Within r2SCAN+U, trigonal NiAsO₃ (P3̄1m) is found to have a net moment of 0.0 μB per atom. Within r2SCAN meta-GGA, monoclinic TaNb₃Au (Cm) is found to have a mean distance from Ta to its 14 nearest neighbours of 3.044 Å and a mean distance from Nb to its 14 nearest neighbours of 3.045 Å. The (10-11) surface of Ba3Mn2IrO9 (R-3m) (ending in BaO over Ba, from the bulk band edges) was studied in r2SCAN meta-GGA, where its surface ionization energy equals 2.7 eV. hexagonal BaZnPb (P6₃/mmc) was studied in vdW-DF3-opt2, where its density equals 6.99 g/cm³, its energy above competing phases equals 16 meV/atom and its states at Fermi level equals 0.16 per eV per atom. monoclinic BaIn₂As₂ (P2₁/m) was studied in r2SCAN+rVV10, where its hole mass (at 15° from [10−1]) equals 0.42 m_e, its hole mass (along b) equals 0.64 m_e and its hole mass (along [101]) equals 1.2 m_e. Within r2SCAN meta-GGA, hexagonal MnAl₂Pb (P6₃/mmc) is found to have a density of states within about 0.2 eV of the Fermi level of 0.514 states/eV per atom and a spin polarisation near the Fermi level of -23.81 %. Within r2SCAN + spin-orbit coupling, tetragonal NbFeNi₂ (I4/mmm) is found to have a magnetic anisotropy constant of 0.24 MJ/m³, a magnetic anisotropy energy of 0.075 meV per magnetic atom, a magnetic anisotropy field of 1.2 T, a magnetic hardness parameter of 1.07, a bound on the energy product of 52 kJ/m³ and a spin magnetisation of 0.51 T. Within r2SCAN meta-GGA, rhombohedral Li₈TaNb₇O₂₄ (R3) is found to have a vibrational free energy (50 K) of 70 meV/atom, a vibrational free energy (100 K) of 69 meV/atom, a vibrational free energy (200 K) of 61 meV/atom, a vibrational free energy (298 K) of 47 meV/atom, a vibrational free energy (600 K) of -32 meV/atom and a vibrational free energy (1000 K) of -193 meV/atom. triclinic ScPSe₃S (P1̄) was studied in r2SCAN+rVV10, where its layer thickness between outermost nuclei equals 5.27 Å, its layer spacing in the crystal equals 6.85 Å and its shortest contact between layers equals 3.68 Å. Within HSE06 hybrid DFT, C migration by the interstitial mechanism in GaP (zinc-blende, charge +2) is found to have a migration barrier (in all three dimensions) of 1.32 eV. Within r2SCAN meta-GGA, monoclinic Zn₄BeO₅ (P2₁) is found to have a density of 5.50 g/cm³, an energy above competing phases of 20 meV/atom and a cohesive energy of 4.27 eV/atom. Within r2SCAN meta-GGA, monoclinic La₅Ti₂O₁₂ (C2/m) is found to have a mean Bader charge (La) of 2.16 e, a mean Bader charge (Ti) of 2.32 e and a mean Bader charge (O) of -1.29 e.